K7Te8 (space group P2/m)
functional: r²SCAN
volume of the unit cell (Z = 1): 653.0 Å³

CdZn2MnN16H32Cl8 (space group P2/m)
functional: r2SCAN+rVV10
volume of the unit cell: 571.8 Å³
number of atoms in the cell: 60

NaInS2 (space group No. 122)
functional: HSEsol+SOC
volume of the unit cell (16 atoms): 415.0 Å³

TlTaS2 (space group No. 194)
functional: PBEsol
volume of the unit cell: 159.8 Å³
number of formula units Z: 2

BaCuC (space group No. 12)
functional: r²SCAN
volume of the unit cell: 283.9 Å³
number of atoms in the cell: 12
volume per atom: 23.66 Å³

Ca2LaTaO6 (space group R-3)
functional: r²SCAN
volume of the unit cell (hexagonal axes, 30 atoms): 433.6 Å³
volume per atom: 14.45 Å³

PdTi4Te8 (space group No. 12)
functional: r²SCAN
volume of the unit cell: 676.5 Å³
number of atoms in the cell: 26

TiVCrMn (space group No. 99)
functional: r²SCAN
volume of the unit cell (4 atoms): 50.38 Å³